Computed values

| Formula | Symmetry | Method | Remark | Magnetic moment per formula unit [μB] |
|---|---|---|---|---|
| VClBr3 | Pmn21 | PBEsol+SOC | another spin order may be lower | 1.00 |
| Rh3Cr | No. 221 | r²SCAN | other calculations of this phase find no net moment | 1.68 |
| Co3PtNi8 | C2/m | GGA-PBE | another spin order may be lower | 10.56 |
| SrGeC3 | No. 191 | r²SCAN | - | 0.00 |